Simulation summary

Task: estimate the DFT-r2SCAN result for Zn3HgNiY in R3m, No. 160.
Answer: average volume per atom 16.4 Å^3/atom

Q: What does DFT-HSE06 give for Li5Ge in R32, No. 155?
A: The average volume per atom is 15.9 Å^3/atom.

Q: What does PET-OMAD-S (machine-learned potential) give for Cu2SrBaP2 in P-3m1, No. 164?
A: The average volume per atom is 21.3 Å^3/atom.

Q: What does PET-MAD-S 1.6 (machine-learned potential) give for Al2In2PAs3 in P3m1, No. 156?
A: The average volume per atom is 24.9 Å^3/atom.

Task: estimate the DFT-HSE06 result for In2Ti2N in R-3m, No. 166.
Answer: average volume per atom 16.3 Å^3/atom

Task: estimate the DFT-PBEsol result for OsGe in P213, No. 198.
Answer: average volume per atom 14.5 Å^3/atom

Q: What does DFT-r2SCAN give for CrTi2Si6 in C222, No. 21?
A: The average volume per atom is 13.2 Å^3/atom.

Q: What does DFT-r2SCAN give for K3Li2Ba3Al4O2(BO3)6F in P-62c?
A: The average volume per atom is 14.0 Å^3/atom.

Q: What does r²SCAN+rVV10 give for Bi23CmSe30S6 in Cm, No. 8?
A: The average volume per atom is 29.8 Å^3/atom.

Q: What does HSEsol+SOC give for BiCuOTe in P4/nmm, No. 129 (+0.75% [100] uniaxial strain)?
A: The average volume per atom is 18.9 Å^3/atom.

Q: What does DFT-PBEsol give for LaNa2O6I in R-3, No. 148 (+1% (11-20) biaxial strain)?
A: The average volume per atom is 14.0 Å^3/atom.

Task: estimate the mBEEF result for AuCaAs in P63mc, No. 186 (remark: doubtful).
Answer: average volume per atom 22.5 Å^3/atom